[r²SCAN] CaMg2(PO4)2 in P-3: quadrupole coupling size (Mg) = 5.73 MHz, highest NQR line (Mg) = 1.72 MHz, field gradient Vzz (P) = -1.02 ×10²¹ V/m², field gradient's asymmetry (P) = 0.00
[r²SCAN] rhombohedral Ni6SiGe in R-3m, uniaxial strain ∥ [0001]: +1.5%: volume = 10.8 Å³ per atom
[HSE12s] tetragonal Ag8Pt in I4/mmm, Li on the Ag site (next to 10 Ag and 2 Pt), substitution level 1/24: density of states within about 0.4 eV of the Fermi level = 0.188 states/eV per atom
[r²SCAN+rVV10] Pd2Si(0001)/TaN(11-20) [P-6m2] stack: work of separation = 3.34 J/m², shortest distance across = 1.76 Å, contact potential = 0.03 eV
[r²SCAN] Ca2MgWO6 in C2/m: elastic constant (C11) = 271 GPa, elastic constant (C12) = 77.5 GPa, elastic constant (C13) = 103 GPa, elastic constant (C22) = 267 GPa, elastic constant (C23) = 89.0 GPa, elastic constant (C33) = 276 GPa
[B3LYP] rhombohedral B4C in R-3m (remark: of the electrons alone, at long wavelengths): refractive index = 2.67, birefringence = 0.261 [measured: refractive index = 3.231 (trigonal, at 589 nm)]
[r²SCAN shifted to the HSE06 gap] alpha-Sm2S3 in Pnma (remark: 4f levels left out): calculated onset above band gap = 0.55 eV, onset of direct absorption at 10 per μm = 2.98 eV, direct absorption at 589 nm = 1.0 per μm, efficiency of an ideal solar cell 0.5 μm thick by direct absorption = 13.1 %
[r²SCAN] monoclinic Al2ScInO6 in Cm: mean distance from Sc to its 6 nearest neighbours = 2.171 Å, mean distance from Al to its 6 nearest neighbours = 1.944 Å
[r²SCAN] Gd3AlC in Pm-3m: states at the Fermi level per eV per atom of its element (Gd 5d) = 0.058, states at the Fermi level per eV per atom of its element (Gd 4f) = 0.005, states at the Fermi level per eV per atom of its element (Al 3p) = 0.089, states at the Fermi level per eV per atom of its element (C 2p) = 0.11
[HSE06] TaNb2Mo2Rh in I4mm, at 4 GPa: volume = 16.0 Å³ per atom
[r²SCAN + spin-orbit coupling] ZnAu2O4 in I41/a: undoped Seebeck coefficient (a, 900 K) = 803 μV/K, undoped Seebeck coefficient (c, 900 K) = -838 μV/K
[DD-RSH-CAM] pyrochlore Hf2La2O7, O monovacancy, Wyckoff position 48f (0.42, 0.12, 0.12): transition level above valence band (+2/+1) = 4.55 eV, transition level below conduction band (+2/+1) = 2.65 eV, transition level above valence band (+1/0) = 5.29 eV, transition level below conduction band (+1/0) = 1.92 eV